According to r2SCAN+rVV10, LiY2AgTe4 (space group P2/m) has a cell volume (Z = 1) of 229.2 Å³ and a volume per atom of 28.65 Å³.

According to AM05, Fe (elemental iron) (space group Fm-3m) has a volume of the conventional unit cell (4 atoms) of 39.35 Å³.

At the DFT-LDA level, Cs3K3Te2SSe3 (space group R3) shows a unit cell volume (hexagonal axes) of 1373 Å³ and a number of formula units Z of 3.

At the GGA-PBEsol level, Sc2Si2Se7 (space group C2/m) shows a unit cell volume of 557.4 Å³ and a number of atoms in the cell of 22.

According to GGA-PBEsol, CsRbK4Cl6 (space group C2/m) has a conventional cell volume of 788.8 Å³ and a number of formula units Z of 2.

At the PET-MAD-S 1.6 (machine-learned potential) level, MgLaCuGa (space group F-43m) shows a volume of the unit cell (16 atoms) of 342.7 Å³.

At the r²SCAN level, Sr3FeN3 (space group Cmcm) shows a volume of the unit cell (28 atoms) of 503.2 Å³.

According to r²SCAN, Si2GeC (space group P-4m2) has a volume of the unit cell of 60.25 Å³ and a number of atoms in the cell of 4.